With optB88-vdW, we obtain for TiPdAl in P63/mmc a cell volume (6 atoms) of 92.04 Å³.
With r²SCAN, we obtain for Ba6TiO8 in Fm-3m a volume of the unit cell (Z = 4) of 1209 Å³.
With HSEsol, we obtain for Ba2SnBr3Cl3 in P31m a conventional cell volume (9 atoms) of 261.7 Å³ and a volume per atom of 29.08 Å³.
Calculations on BaAlBSnO6 in R3 with MACE-MPA-0 (machine-learned potential) yield a unit-cell volume (hexagonal axes, 30 atoms) of 437.4 Å³.